Calculated properties

With r2SCAN meta-GGA, we obtain for Cu2AgZn8 in C2/m a plasma frequency of 8.34 eV, a rms Fermi velocity of 13.7 ×10⁵ m/s, a resistivity times mean free path of 10.1 ×10⁻¹⁶ Ω m², a lowest plasma frequency of 7.65 eV, a highest plasma frequency of 8.69 eV and a resistivity times mean free path along best axis of 9.32 ×10⁻¹⁶ Ω m².
With r²SCAN+rVV10, we obtain for Ga3OCl5 in P21/c a shear modulus of 4 GPa and a Young's modulus of 11 GPa.
Calculations on ordered GaP0.5As0.25Sb0.25 in P3m1 (-2% uniaxial deformation along [1-100]) with r2SCAN meta-GGA yield a lowest optical phonon at the zone centre (negative if imaginary) of 43.44 cm⁻¹.
Calculations on Sr5Au2O8 in I4/mmm with HSE06 hybrid DFT yield a computed least direct gap of 2.99 eV.
Calculations on VSbO2Cl in P21/m with r²SCAN+U yield an energy above hull of 190 meV/atom, a density of 5.01 g/cm³ and a formation energy with spin-orbit coupling of -1.596 eV/atom.
Calculations on CsKSe in Pnma with r²SCAN+rVV10 yield a volume of 38 Å³/atom.
With Meep, on r²SCAN with the gap of HSE06, we obtain for Ba3In2O5F2 in I4/mmm an efficiency of a flat lens's zone at 532 nm of 20.4 %.
With r²SCAN shifted to the HSE06 gap, we obtain for potassium europium double molybdate in P-1 a refractive index at 589 nm (at 45° from c) of 1.99, a refractive index at 589 nm (at 37° from b) of 2.02 and a refractive index at 589 nm (at 29° from a) of 2.02.
With r²SCAN+U, we obtain for Cu3Mn3O8 in P43212 an electrons per atom (filled shells, Cu 3d) of 9.5, a band centre from the valence band top (filled shells, Cu 3d) of -2.30 eV, an electrons per atom (filled shells, Mn 3d) of 4.8, a band centre from the valence band top (filled shells, Mn 3d) of -5.07 eV, an electrons per atom (filled shells, O 2p) of 5.0 and a band centre from the valence band top (filled shells, O 2p) of -4.67 eV.
With HISS, we obtain for stannite Ag2CdSnSe4 a computed band gap of 1.1 eV.
With r2SCAN meta-GGA, we obtain for AgMoO3F in P21/m a mean Bader charge (Ag) of 0.85 e, a mean Bader charge (Mo) of 2.80 e, a mean Bader charge (O) of -0.97 e and a mean Bader charge (F) of -0.73 e.
Calculations on Ta5Ga3 in I4/mcm ((110) plane strained biaxially by -0.8%) with PET-MAD-S 1.6 (machine-learned potential) yield an energy relative to the unstrained cell of 2.142 meV/atom and a mean in-plane stress, positive in tension of -2.618 GPa.